- Ca3AsI3 (space group Pm-3m): LDA cell volume (7 atoms) 224.5 Å³
- Si4Ge5C (space group R3m): PET-MAD-S 1.6 (machine-learned potential) volume of the conventional unit cell (hexagonal axes) 586.3 Å³, number of formula units Z 3
- Mg6BeSe3Te4 (space group R3m): PBEsol conventional cell volume (hexagonal axes) 1198 Å³, number of atoms in the cell 42, volume per atom 28.52 Å³
- CaLaGe3 (space group Cmcm): r2SCAN unit cell volume (Z = 4) 488.2 Å³